| Formula | Space group | Functional | Result |
|---|---|---|---|
| C8H5F3N2O | P-1 | r2SCAN+rVV10 | cell volume V (Z = 2) 373.9 Å³ |
| Hg5ZnSTe5 | P3m1 | PET-OMat-S+D3(BJ) (machine-learned potential) | conventional cell volume (Z = 1) 389.1 Å³ |
| BLiO$_{2}$ | Cmc2$_{1}$ | r2SCAN meta-GGA | unit-cell volume (Z = 4) 152.2 Å³ |
| TaW$_{3}$ intermetallic | Immm | DFT-LDA | unit cell volume 125.6 Å³; number of formula units Z 2 |
| strontium scandium titanium sulfide (SrSc$_{2}$TiS$_{6}$) | P2$_{1}$/c | r2SCAN meta-GGA | volume of the conventional unit cell (80 atoms) 1737 Å³ |
| Mg$_{2}$ScSn intermetallic | P4/mmm | HSE06 hybrid DFT | cell volume (Z = 1) 86.78 Å³ |
| Lu$_{2}$O$_{7}$Si$_{2}$ | Fd-3m | r2SCAN meta-GGA | cell volume V 860.4 Å³; number of atoms in the cell 88 |
| YAlO3 | I4/mcm | DFT-LDA | cell volume V (20 atoms) 193.2 Å³ |
| SSeZn$_{2}$ | Cm | DFT (PBEsol) | cell volume 332.7 Å³; number of formula units Z 4 |
| AgCuLa$_{2}$O$_{8}$Sr$_{2}$ | Amm2 | MACE-MPA-0 (machine-learned potential) | cell volume (28 atoms) 398.7 Å³ |
| InAl2As3 | I-4m2 | HSE06 hybrid DFT | unit cell volume (Z = 2) 294.8 Å³; volume per atom 24.56 Å³ |
| LaAgZnGa$_{2}$ intermetallic | I-4m2 | r2SCAN meta-GGA | unit cell volume (Z = 2) 203.1 Å³; volume per atom 20.31 Å³ |
| AlBeInSeTe$_{3}$ | P1 | r2SCAN meta-GGA | unit cell volume 205.8 Å³; number of formula units Z 1 |
| MoO$_{5}$Si | P2$_{1}$ | r2SCAN+rVV10 | volume of the unit cell 900.2 Å³; number of atoms in the cell 70; volume per atom 12.86 Å³ |
| cesium platinum iodide (Cs$_{2}$PtI$_{4}$) | P4$_{2}$/mnm | r2SCAN+rVV10 | volume of the unit cell (Z = 2) 676.6 Å³ |
| C$_{3}$GeSi$_{2}$ | Cm | r2SCAN meta-GGA | volume of the unit cell (48 atoms) 520.6 Å³ |
| Ge$_{2}$IrNi$_{3}$Si$_{2}$ | Pm | r2SCAN meta-GGA | unit cell volume 106.1 Å³; number of atoms in the cell 8 |
| BO$_{2}$Rb | R-3c | RPBE | cell volume (hexagonal axes) 1344 Å³; number of formula units Z 18 |
| aluminum indium gallium phosphide (AlIn$_{2}$GaP$_{4}$) | P-42m | PET-OMat-S+D3(BJ) (machine-learned potential) | volume of the unit cell 181.9 Å³; number of formula units Z 1 |
| rhodium indium germanide (Rh$_{2}$InGe) | P2$_{1}$/c | r2SCAN+rVV10 | unit-cell volume 269.3 Å³; number of formula units Z 4 |
| TaTiCo$_{3}$Cu intermetallic | R3m | r2SCAN+SOC | volume of the unit cell (hexagonal axes) 222.4 Å³; number of formula units Z 3; volume per atom 12.36 Å³ |
| ordered YSc$_{0.5}$Al$_{0.5}$N$_{2}$ | Pmmm | PET-MAD-S 1.6 (machine-learned potential) | unit cell volume 100.5 Å³; number of atoms in the cell 8 |
| ScTa | Pmmn | CHGNet 0.3.0 (machine-learned potential) | unit cell volume 82.05 Å³; number of formula units Z 2 |
| barium strontium copper phosphide (BaSrCuP$_{2}$) | Cmc2$_{1}$ | DFT (PBEsol) | unit-cell volume (20 atoms) 524.9 Å³ |